{"formula": "YCuSb", "sg": "P-6m2, #187", "xc": "r²SCAN", "Fermi-level DOS including spin-orbit effects [per eV per atom]": 0.49}
{"formula": "Hf3Ni7P4", "sg": "C2/m, #12", "xc": "r²SCAN", "Fermi-level DOS including spin-orbit effects [per eV per atom]": 0.40, "cohesive energy with SOC [eV atom⁻¹]": 5.47}
{"formula": "AuCu3-type TbTl3", "xc": "r²SCAN", "Fermi-level DOS including spin-orbit effects [per eV per atom]": 0.56}
{"formula": "CrAu8Al2", "sg": "C2/m, #12", "xc": "r²SCAN", "Fermi-level DOS including spin-orbit effects [per eV per atom]": 0.30}
{"formula": "Pu2NiSb4", "sg": "P-4m2, #115", "xc": "r²SCAN+rVV10", "Fermi-level DOS including spin-orbit effects [per eV per atom]": 0.72}
{"formula": "Co4PdPt3", "sg": "C2/m", "xc": "r²SCAN", "Fermi-level DOS including spin-orbit effects [per eV per atom]": 0.74}
{"formula": "Mg3VAu12", "sg": "P4/mmm, #123", "xc": "r²SCAN", "Fermi-level DOS including spin-orbit effects [per eV per atom]": 0.41}
{"formula": "V6NiIr", "sg": "Pm-3, #200", "xc": "r²SCAN", "Fermi-level DOS including spin-orbit effects [per eV per atom]": 0.94, "cohesive energy with SOC [eV atom⁻¹]": 5.20}